Calculated properties

Crystal & Space group & Case & Theory & Result \\
\hline
triclinic C6H10INO2 & P-1 & - & HSE06+BSE & E_b^exc of the direct-exciton ground state 1.849 eV; refractive index at λ = 589 nm from the Bethe–Salpeter equation 1.800 \\
YGaB2O6 & R-3 & - & HSE06+BSE & E_b^exc of the direct-exciton ground state 1.178 eV; lowest bright exciton energy 6.284 eV; refractive index at λ = 589 nm from the Bethe–Salpeter equation 1.843 \\
cubic YKCs2Br6 & Fm-3m & +3.6% biaxial strain in the (001) plane & evGW0+BSE & E_b^exc of the direct-exciton ground state 1.495 eV; lowest bright exciton energy 5.656 eV; refractive index at λ = 589 nm from the Bethe–Salpeter equation 1.711 \\
YTaO4 & P2/c & on the lattice of TiTaO4 & HSE06+BSE & E_b^exc of the direct-exciton ground state 0.848 eV; refractive index at λ = 589 nm from the Bethe–Salpeter equation 2.222 \\